Computed values

Task: estimate the r²SCAN result for La₄Zn₃O₉ [Pnma].
Answer: bulk modulus 107 GPa

Task: estimate the r²SCAN+U result for Tl₃CeBr₆ [P2₁/c].
Answer: energy above hull 27 meV/atom and density 5.44 g/cm³